| formula | symmetry | theory | remark | result |
|---|---|---|---|---|
| Pd2Te3 | R-3 | MS-PBEl | - | conventional cell volume (hexagonal axes, Z = 6) 712.9 Å³ |
| ordered InP0.5As0.5 | R3m | PET-OMAD-S+D3(BJ) (machine-learned potential) | - | unit-cell volume (hexagonal axes) 624.0 Å³; number of atoms in the cell 24 |
| NbRhBi | F-43m | HSE06 | - | unit cell volume (12 atoms) 246.7 Å³ |
| Ni4Cu5 | I4/mmm | r²SCAN+rVV10 | - | unit cell volume 195.3 Å³; number of atoms in the cell 18 |
| Cs3PbHg2F9 | P-3m1 | r2SCAN | - | volume of the unit cell (Z = 1) 304.3 Å³ |
| SrPb3S4 | R-3m | mBEEF | - | cell volume (hexagonal axes, Z = 3) 653.1 Å³ |
| lithium iron(III) oxide | Pmmn | r²SCAN+U | - | volume of the conventional unit cell 72.40 Å³; number of atoms in the cell 8 |
| Cu3AlGa2O6 | C2/m | PET-OMAD-S (machine-learned potential) | - | unit-cell volume 253.8 Å³; number of atoms in the cell 24 |
| In2SSe2 | I4_1md | PET-OMat-S (machine-learned potential) | - | cell volume (Z = 4) 704.2 Å³; volume per atom 35.21 Å³ |
| Cu2HfO4 | P2/c | r2SCAN | - | unit cell volume (Z = 2) 164.6 Å³ |
| LiCuFe2S4 | I-4 | r2SCAN | - | volume of the conventional unit cell (Z = 2) 299.2 Å³; volume per atom 18.70 Å³ |
| VNbAs2P2 | Cm | SOGGA | - | unit-cell volume (12 atoms) 184.7 Å³ |
| PbHgTe2 | P3m1 | PET-OMat-S+D3(BJ) (machine-learned potential) | - | cell volume V 300.4 Å³; number of formula units Z 2 |
| MnP-type palladium monogermanide | - | PBEsol | - | unit cell volume 126.5 Å³; number of formula units Z 4 |
| chalcopyrite zinc tin antimonide | - | PET-MAD-S 1.6 (machine-learned potential) | - | unit cell volume 503.0 Å³; number of formula units Z 4; volume per atom 31.44 Å³ |
| Ag2Mo2O7 | P-1 | r2SCAN | - | unit-cell volume 292.4 Å³; number of formula units Z 2; volume per atom 13.29 Å³ |
| Ba2CaLaRu2Ta2O12 | P4_2/nnm | r2SCAN | - | volume of the unit cell 517.2 Å³; number of formula units Z 2 |
| Cu2RuPtZn | C2 | PBEsol | - | unit cell volume 259.8 Å³; number of formula units Z 4 |
| ordered Hf0.5Zr0.25Ti0.25N | P-6m2 | r²SCAN+D3(BJ)-ATM+SOC | - | volume of the unit cell (8 atoms) 89.18 Å³; volume per atom 11.15 Å³ |
| CaCdS2O8 | Amm2 | PET-OMAD-S (machine-learned potential) | - | cell volume V 297.6 Å³; number of formula units Z 2 |
| chalcopyrite zinc germanium phosphide | - | r2SCAN | - | unit cell volume 318.2 Å³; number of atoms in the cell 16 |
| Ni2Cu3AlIn4 | Cm | PBEsol | - | unit cell volume 313.4 Å³; number of atoms in the cell 20 |
| Cs3CrO8 | I-42m | r2SCAN | - | volume of the unit cell (Z = 2) 436.9 Å³ |
| Li2AgTaSe2S2 | Fmm2 | PBEsol | - | volume of the conventional unit cell 737.2 Å³; number of atoms in the cell 32 |
| As5P3 | P3m1 | r²SCAN+D3(BJ) | - | volume of the unit cell (8 atoms) 185.8 Å³ |
| fluorite-type PtGa2 | - | PBE | - | cell volume (Z = 4) 217.5 Å³ |
| ordered CuAl0.5Ga0.5Te2 | I-4 | HSE06 | - | cell volume (16 atoms) 442.4 Å³; volume per atom 27.65 Å³ |
| TaRhCoPt | Pmmm | SevenNet-0 (machine-learned potential) | - | unit cell volume (Z = 1) 57.66 Å³ |
| H6O2ICl | R3m | vdW-DF-C09 | doubtful: it relaxed to a cell whose proportions differ from the given one's by over 8% | volume of the conventional unit cell (hexagonal axes, 30 atoms) 374.9 Å³ |
| Ta2W3Al6 | Amm2 | PET-OMAD-S (machine-learned potential) | - | unit cell volume 340.6 Å³; number of formula units Z 2 |
| tantalum pentoxide | Cmmm | r2SCAN | - | volume of the conventional unit cell (Z = 2) 193.0 Å³; volume per atom 13.79 Å³ |
| Heusler Co2TiAl | Fm-3m | r2SCAN | - | unit cell volume (16 atoms) 197.3 Å³ |